Calculated properties

| formula | symmetry | system | theory | remark | result |
|---|---|---|---|---|---|
| rhombohedral Ba₂Pt₆AlP (112̄0) | R3̄m | 9.8-Å-thick slab | MACE-MPA-0 (machine-learned potential) | - | specific surface energy 1.0 J/m² |
| a-Zr₂₉.₇Ti₃.₇O₆₆.₇ | - | - | r2SCAN+rVV10 | a learned potential made the glass | high-frequency dielectric constant 4.86; static dielectric constant ε0 26.1 |
| Pb₂ZrTiO₆(100) (I4mm) [perovskite (110)]/Ge₃N₄(101̄0) (P31c) heterojunction | - | - | r2SCAN+rVV10 with HSE06 band edges | - | VBO (Pb₂ZrTiO₆ − Ge₃N₄) -1.07 eV |
| monoclinic Fe₃Ni | P2/m | - | r2SCAN meta-GGA | - | 3d orbital population per Fe atom (occupied states) 6.7; Fe 3d-band center vs. EF (occupied states) -2.71 eV; 3d orbital population per Ni atom (occupied states) 8.8; Ni 3d-band center vs. EF (occupied states) -2.71 eV |
| LaPd12 | I4/mmm | - | r2SCAN meta-GGA | - | ħω_p (intraband, unscreened) 3.27 eV; minimum unscreened ħω_p over polarizations 2.92 eV; position of the lowest plasmon resonance 8.52 eV; plasmonic figure of merit −ε′/ε″ at 633 nm 0.31; absorptance averaged over the solar spectrum in the opaque limit 35 %; visible light transmission (VLT) through a 10 nm film 23 % |
| monoclinic Sn₄Se₃S | Pm | - | r2SCAN+rVV10 and r2SCAN | - | highest thickness-shear piezoelectric coupling K² 1.3 %; maximum effective transverse piezoelectric coefficient e31,f 0.24 C/m²; energy harvesting figure of merit in the optimum orientation 0.24 GPa |
| monoclinic Sc₃S₄ | C2/m | Mn at infinite dilution | r2SCAN meta-GGA | it replaces Sc; with a chemical potential of -2.62 eV for the replaced atom | solution energy relative to the elemental solute -0.15 eV |
| triclinic C₁₂H₁₂Eu₂O₁₆ | P1̄ | - | r2SCAN+rVV10 | - | m(Eu) 5.98 μB |
| rhombohedral RbCo₂CrCl₈ | R3̄ | - | r2SCAN+U+rVV10 | - | nearest-neighbour Co–Cl distance 2.20 angstrom; nearest-neighbour Cr–Cl distance 2.36 angstrom; nearest-neighbour Rb–Cl distance 3.55 angstrom |
| tetragonal ScCu₂GeP | I4mm | - | MS-B86bl | - | volume 15 Å3/atom |
| monoclinic BaSr₂MgBr₈ | P2/m | - | r2SCAN+rVV10 | - | nearest-neighbour Mg–Br distance 2.68 angstrom; nearest-neighbour Sr–Br distance 3.03 angstrom; nearest-neighbour Ba–Br distance 3.15 angstrom |
| tetragonal Li₂BaTiO₄ | I4̄2m | neutral Ti antisite on the Li site, 32-site supercell, all Δμ = 0 relative to the elemental phases | HSE06 hybrid DFT | doubtful: it includes the strain energy of another functional's geometry | defect formation energy 2.8 eV |